Formula  Symmetry  Theory  Result
shandite Tl2Rh3S2  -  DFT-r2SCAN  cell volume V (hexagonal axes, Z = 3) 394.6 Å³
AlCdSbTe  R3m  r²SCAN+rVV10  cell volume V (hexagonal axes, 12 atoms) 378.7 Å³
Zn3Hg4MgS8  P3m1  DFT-PBEsol  cell volume V 362.4 Å³; number of formula units Z 1
Ag2CdSiTe4  I-42m  HSE12  cell volume V (16 atoms) 504.7 Å³